First-principles data

NiTi3S6 (space group #163), neutral S vacancy, S-rich
functional: DFT (r2SCAN)
formation energy: 2.64 eV

TaPd8Al2 (space group #12)
functional: DFT (r2SCAN)
maximum ρλ over the transport axes: 23.3 ×10⁻¹⁶ Ω m²

SrPd4Sn12 (space group #204)
functional: DFT (r2SCAN)
EFG tensor eigenvalue Vzz for Sr: 0.00 ×10²¹ V/m²
EFG tensor eigenvalue Vzz for Pd: 1.03 ×10²¹ V/m²
asymmetry parameter of the electric field gradient at Pd: 0.00
modulus of the palladium nuclear quadrupole coupling e²Qq/h: 16.5 MHz
highest ν_NQR(Pd): 4.94 MHz
EFG tensor eigenvalue Vzz for Sn: 9.31 ×10²¹ V/m²

orthorhombic SrSi6N8 (100) covered by orthorhombic Ca2Si (100), lattice match 2
functional: r2SCAN+rVV10 with HSE06 band edges
valence band lineup (Ca2Si measured from SrSi6N8): 2.82 eV
conduction band lineup (Ca2Si measured from SrSi6N8): -0.940 eV

CaFeRuSi2 (space group #119)
functional: DFT (r2SCAN)
bulk modulus: 122 GPa

Cm2SiI2 (space group #164)
functional: r2SCAN+rVV10
real part of the dielectric constant at a wavelength of 633 nm: 5.8
imaginary part of the dielectric function at 633 nm: 3.3

PdBi2 (space group #139)
functional: r2SCAN+rVV10
single-axis rms displacement u_rms (Pd, 0 K): 0.049 Å
single-axis rms displacement u_rms (Bi, 0 K): 0.038 Å

Pd2PtSn (space group #123), -4.5% biaxial strain in the (001) plane
functional: vdW-DF2
V/N: 18.0 Å³ per atom

LaMgSiO4F (space group #15), (100) facet
functional: r2SCAN+rVV10
surface ionization potential: 6.62 eV

MgMoF6 (space group #163)
functional: r2SCAN+U shifted to the HSE06 gap
calculated optical absorption onset relative to Eg: 2.92 eV
direct optical absorption onset E_onset at 10 μm⁻¹: 5.40 eV
direct absorption coefficient at 589 nm: 0.00 per μm
limiting efficiency of a 0.5-micrometre-thick solar cell based on the direct absorption spectrum: 0.3 %

amorphous Si36La32Sc22Ta10 oxide
functional: DFT (r2SCAN)
remark: a learned potential made the glass
calculated electronic band gap taking tail states into account: 4.320 eV

Sc3InO (space group #63)
functional: DFT (r2SCAN)
elastic tensor component C11: 193 GPa
elastic tensor component C12: 49.3 GPa
elastic tensor component C13: 62.3 GPa
elastic tensor component C22: 162 GPa
elastic tensor component C23: 66.4 GPa
elastic tensor component C33: 184 GPa